Computed values

cubic CdF2(111) covered by CsCl-type NdCd(100), lattice match 3; r2SCAN+rVV10 (remark: this method failed a lab check: work of separation); work per unit area to separate the interface into two free surfaces: 3.05 J m-2
Ta2C(01−11)/Rh(111) interface; r2SCAN+rVV10 (remark: this method failed its lab check); reversible work per unit area to separate the interface into two free surfaces: 4.85 J m-2; work of adhesion (lesser of the work of separation and twice the metal surface energy): 4.85 J m-2; wetting angle θ: 35 °
P21/c Pd7Se2(100) on P6/mmm TiB2(0001); r2SCAN+rVV10; work per unit area to separate the interface into two free surfaces: 4.55 J m-2; minimum atom–atom distance between film and substrate: 2.43 Å; work function of the film minus that of the substrate: 0.15 eV
Pnnm CrB4(100) on Pnma AlO2H(100); r2SCAN+rVV10 (remark: this method failed a lab check: work of separation); work per unit area to separate the interface into two free surfaces: 1.35 J m-2
rhombohedral KDyS2(10-14) covered by cubic GaAs(110); r2SCAN+rVV10; work per unit area to separate the interface into two free surfaces: 0.54 J m-2; minimum atom–atom distance between film and substrate: 2.43 Å; dipole-induced potential shift at the interface: 1.34 eV
cubic TiC(100) covered by cubic ScAs(100); r2SCAN+rVV10; work per unit area to separate the interface into two free surfaces: 1.09 J m-2; minimum atom–atom distance between film and substrate: 2.08 Å; work function of the film minus that of the substrate: -0.237 eV
Fm-3m KCl(100) on R-3m CuCrO2(1-102); r2SCAN+rVV10; work per unit area to separate the interface into two free surfaces: 0.539 J m-2; minimum atom–atom distance between film and substrate: 2.52 Å; dipole-induced potential shift at the interface: -1.17 eV
P-62m Pt2Ge(10-10) on P63/mmc Tm(10-10); r2SCAN+rVV10; work per unit area to separate the interface into two free surfaces: 4.55 J m-2; minimum atom–atom distance between film and substrate: 2.63 Å; work function of the film minus that of the substrate: 1.61 eV
α-SnWO4(010) covered by cubic ZnS(110); r2SCAN+rVV10; work per unit area to separate the interface into two free surfaces: 0.358 J m-2; minimum atom–atom distance between film and substrate: 1.99 Å; dipole-induced potential shift at the interface: 1.36 eV
cubic ZnS(100) covered by rhombohedral Bi(0001); r2SCAN+rVV10 (remark: this method failed a lab check: work of separation); work per unit area to separate the interface into two free surfaces: 0.41 J m-2
orthorhombic Bi2S3(100) covered by cubic SrF2(110); r2SCAN+rVV10; work per unit area to separate the interface into two free surfaces: 0.352 J m-2; minimum atom–atom distance between film and substrate: 2.61 Å; dipole-induced potential shift at the interface: -0.766 eV
P4/mmm CoPt(101) on I4/mcm W5Si3(101); r2SCAN+rVV10; work per unit area to separate the interface into two free surfaces: 4.37 J m-2; minimum atom–atom distance between film and substrate: 2.34 Å; work function of the film minus that of the substrate: 0.253 eV
TaN-terminated ε-TaN-type TaN(11−21)/NiAl(110) interface; r2SCAN+rVV10; reversible work per unit area to separate the interface into two free surfaces: 2.91 J m-2; work of adhesion (lesser of the work of separation and twice the metal surface energy): 2.91 J m-2; wetting angle θ: 63 °; equilibrium interface separation deq: 2.08 Å
Fm-3m Rh(110) on R-3m B6P(01-12); r2SCAN+rVV10 (remark: this method failed a lab check: work of separation); work per unit area to separate the interface into two free surfaces: 3.86 J m-2
I41/amd Sn(110) on P63/mmc Pm(0001); r2SCAN+rVV10; work per unit area to separate the interface into two free surfaces: 2.71 J m-2; minimum atom–atom distance between film and substrate: 3.08 Å; work function of the film minus that of the substrate: 1.22 eV
orthorhombic ScAlO3(100) covered by cubic SrF2(110); r2SCAN+rVV10; work per unit area to separate the interface into two free surfaces: 1.03 J m-2; minimum atom–atom distance between film and substrate: 1.95 Å; dipole-induced potential shift at the interface: -1.33 eV
rhombohedral Sb2Te3(0001) covered by hexagonal MoS2(0001); r2SCAN+rVV10; work per unit area to separate the interface into two free surfaces: 0.273 J m-2; minimum atom–atom distance between film and substrate: 3.53 Å; dipole-induced potential shift at the interface: 0.150 eV
Pt2Si(112)/Al(111) interface; r2SCAN+rVV10 (remark: this method failed its lab check); reversible work per unit area to separate the interface into two free surfaces: 2.86 J m-2; work of adhesion (lesser of the work of separation and twice the metal surface energy): 2.06 J m-2; wetting angle θ: 0 °
R-3m NiCl2(0001) on P63/mmc InGaO3(0001); r2SCAN+rVV10; work per unit area to separate the interface into two free surfaces: 0.209 J m-2; minimum atom–atom distance between film and substrate: 3.27 Å; dipole-induced potential shift at the interface: -0.117 eV
Pm-3m CsCl(110) on R-3 MgTiO3(10-14); r2SCAN+rVV10; work per unit area to separate the interface into two free surfaces: 0.49 J m-2; minimum atom–atom distance between film and substrate: 2.53 Å; dipole-induced potential shift at the interface: -1.70 eV
C15 LuIr2(110) covered by fcc Al(111); r2SCAN+rVV10; work per unit area to separate the interface into two free surfaces: 4.26 J m-2; minimum atom–atom distance between film and substrate: 2.38 Å; work function of the film minus that of the substrate: -0.567 eV
cubic SrO(100) covered by orthorhombic YGe(010); r2SCAN+rVV10 (remark: this method failed a lab check: work of separation); work per unit area to separate the interface into two free surfaces: 0.692 J m-2
cubic antiperovskite Ca3PN(110) covered by monoclinic Nb2O5(001); r2SCAN+rVV10; work per unit area to separate the interface into two free surfaces: 1.22 J m-2; minimum atom–atom distance between film and substrate: 2.28 Å
rhombohedral MgTiO3(0001) covered by orthorhombic BaSi2O5(100); r2SCAN+rVV10; work per unit area to separate the interface into two free surfaces: 1.31 J m-2; minimum atom–atom distance between film and substrate: 1.94 Å; dipole-induced potential shift at the interface: -1.99 eV
HfSi(210)/Ag(111) interface; r2SCAN+rVV10; reversible work per unit area to separate the interface into two free surfaces: 2.13 J m-2; work of adhesion (lesser of the work of separation and twice the metal surface energy): 2.13 J m-2; wetting angle θ: 44 °; equilibrium interface separation deq: 2.04 Å
cubic HfO2(110) covered by orthorhombic GeAsSe(001); r2SCAN+rVV10; work per unit area to separate the interface into two free surfaces: 0.468 J m-2; minimum atom–atom distance between film and substrate: 2.98 Å; dipole-induced potential shift at the interface: -0.285 eV
rhombohedral RbLaS2(10-11) covered by tetragonal CuAlSe2(110); r2SCAN+rVV10; work per unit area to separate the interface into two free surfaces: 0.373 J m-2; minimum atom–atom distance between film and substrate: 2.24 Å; dipole-induced potential shift at the interface: 1.52 eV
tetragonal CuInS2(110) covered by rhombohedral BaTiO3(11-20); r2SCAN+rVV10; work per unit area to separate the interface into two free surfaces: 1.21 J m-2; minimum atom–atom distance between film and substrate: 2.24 Å; dipole-induced potential shift at the interface: -1.12 eV
cubic GaSb(110) covered by cubic ZrO2(110); r2SCAN+rVV10; work per unit area to separate the interface into two free surfaces: 0.896 J m-2; minimum atom–atom distance between film and substrate: 1.85 Å; dipole-induced potential shift at the interface: -1.72 eV
fcc Cu(111) covered by orthorhombic Ag3Sn(100), lattice match 3; r2SCAN+rVV10; work per unit area to separate the interface into two free surfaces: 2.29 J m-2; minimum atom–atom distance between film and substrate: 2.53 Å; work function of the film minus that of the substrate: -0.467 eV
P63mc GaN(10-10) on P63/mmc GaS(0001); r2SCAN+rVV10; work per unit area to separate the interface into two free surfaces: 0.37 J m-2; minimum atom–atom distance between film and substrate: 3.20 Å; dipole-induced potential shift at the interface: 0.26 eV
cubic BAs(110) covered by hexagonal Cr2AlC(0001); r2SCAN+rVV10 (remark: this method failed a lab check: work of separation); work per unit area to separate the interface into two free surfaces: 3.48 J m-2